Calculated properties

## Au2SiBi2 (P2_1/m)
PET-OMAD-S (machine-learned potential) results
Debye temperature (elastic): 95.89 K

## SnGe4Si (Imm2)
GFN1-xTB (tight binding) results
Debye temperature (elastic): 277.5 K

## SrAg2S2 (P-3m1)
LDA results
Debye temperature (elastic): 262.9 K

## Nb5Sn (Cmmm)
r²SCAN results
Debye temperature (elastic): 313.9 K

## MgCd2SSe2 (Imm2)
PBEsol results
Debye temperature (elastic): 209.1 K
hole conductivity effective mass (directional harmonic mean): 0.279 m0

## Na5InO4 (C2/m)
PBEsol results
Debye temperature (elastic): 370.4 K

## Cd3MgS2Te2 (R3m)
r²SCAN results
Debye temperature (elastic): 194.1 K

## MgCdZn2O4 (Pmm2)
rVV10 results
Debye temperature (elastic): 360.9 K

## TiPtCo2 (P2_1/m)
EAM (force field) results
Debye temperature (elastic): 285.4 K

## ordered CuTe0.5S0.5 (Cmc2_1)
PBEsol results
Debye temperature (elastic): 194.8 K

## Li3TaSe4 (I-42m)
PBEsol results
Debye temperature (elastic): 152.4 K

## SnGe2Si3N8 (Pm)
MACE-MPA-0 (machine-learned potential) results
Debye temperature (elastic): 569.0 K

## IrPt (I41/amd)
PBEsol results
Debye temperature (elastic): 360.0 K

## CaYAuAg (F-43m)
PBEsol results
Debye temperature (elastic): 223.0 K

## Ta2Mo4CrWN4 (I4mm)
SevenNet-l3i5 (machine-learned potential) results
Debye temperature (elastic): 387.0 K

## CsRhS2 (R-3m)
PBEsol results
Debye temperature (elastic): 312.4 K